Bi6CoO8(SO4)2 (space group C2) was studied in r²SCAN+U and HSE06, where its highest polar LO phonon frequency equals 1199 cm-1.
Within SevenNet-0 (machine-learned potential), NiPtF6 (space group R-3) (+0.75% biaxial strain in the (10-10) plane) is found to have an E_strain of 0.325 meV/atom and a mean in-plane stress σ_∥ (positive = tensile) of 0.545 GPa.
Within r²SCAN, Y5Zn4Al (space group P4/mmm) is found to have a zz component of the Al electric-field-gradient tensor in its principal axis system of -1.04 ×10²¹ V/m², a (V_xx − V_yy)/V_zz at the Al site of 0.00, an Al NQCC (absolute value) of 3.68 MHz and a highest pure quadrupole resonance frequency of aluminum of 1.10 MHz.
Within r²SCAN, interstitial Cl at the NiSi0.5Ge0.5(10-1)/Si0.5Ge0.5(111) interface (1.88×10¹⁴ per cm²) (remark: an idealized interface; this method failed its lab check) is found to have a segregation energy E_seg from the Si0.5Ge0.5 interior of -2.26 eV, a segregation energy E_seg from the NiSi0.5Ge0.5 interior of -3.81 eV and a partitioning energy (bulk NiSi0.5Ge0.5 minus bulk Si0.5Ge0.5) of 1.54 eV.
Within r²SCAN+rVV10, KBr(110) [Fm-3m] deposited on ThNiSn(110) [F-43m], fit 2 is found to have a work of separation of 0.999 J/m2, a closest atomic contact across the interface of 3.10 angstrom and an interfacial dipole energy of -1.45 eV.
Within r²SCAN, Sr4Bi2S (space group Cmce) is found to have a r2SCAN band gap without spin-orbit coupling of 1.02 eV.
Experiment gives KB6 (Pm-3m) a = 4.232 Å. KB6 (space group Pm-3m) was studied in GGA-PBEsol, where its cell length a equals 4.200 angstrom.
Pb2ZrTiO6(110) [I4mm] [perovskite (100)]/InP(100) [F-43m] was studied in r²SCAN+rVV10 with HSE06 band edges, where its valence band offset (Pb2ZrTiO6 relative to InP) equals -1.04 eV.
Ca2IrCuAl (space group Imm2) was studied in r²SCAN, where its worst-axis ρ_0λ equals 26.6 ×10⁻¹⁶ Ω m².
SrGeOS2 (space group P212121) was studied in r²SCAN, where its bulk modulus B equals 31 GPa.
Within GGA-PBEsol, Ag2MgSnSTe3 (space group Cc) (on the lattice of Ag2CdSnSTe3) (remark: doubtful: the gap is so narrow that the bands may be crossed or inverted) is found to have a computed bandgap of 0.07 eV.
Within r²SCANh, Be2B2O5 (space group P21) is found to have a magnetization M of 0.00 Bohr magnetons per atom.